First-principles data

Formula & Space group & Case & Method & Result \\
\hline
orthorhombic Ca$_3$MgAu$_2$ & Immm & - & r2SCAN & computed band gap including spin-orbit coupling 0.00 eV \\
CaPt2Si & Pnma & - & r2SCAN & computed band gap including spin-orbit coupling 0.00 eV \\
CdTe0.486S0.514 & F-43m & random alloy & HSE06 & computed band gap including spin-orbit coupling 1.39 eV; computed bowing constant of the band gap 1.23 eV; bowing parameter with spin-orbit coupling 1.39 eV \\
Hf3S & Cmcm & - & r2SCAN & computed band gap including spin-orbit coupling 0.00 eV \\
orthorhombic BaTl$_3$ & Cmcm & - & r2SCAN & computed band gap including spin-orbit coupling 0.00 eV \\
AuCu3-type YbSn$_3$ & - & - & r2SCAN & computed band gap including spin-orbit coupling 0.00 eV \\
monoclinic TiW$_4$ & C2/m & - & r2SCAN & computed band gap including spin-orbit coupling 0.00 eV \\
orthorhombic AuAs$_3$ & Pmm2 & - & HSE06 & computed band gap including spin-orbit coupling 0.00 eV \\